First-principles data

Interstitial C in monoclinic niobium(III) oxide (C2/c) was studied in r2SCAN meta-GGA (remark: with a doubt in its output), where its E_bind (single C interstitial) equals -4.17 eV.